Rh$_2$YbGdB$_2$N$_2$ (No. 99) | r2SCAN meta-GGA | magnetic moment 0.00 μB/formula unit
Fe$_7$LaBa (No. 166) | r2SCAN meta-GGA | magnetic moment 17.26 μB/formula unit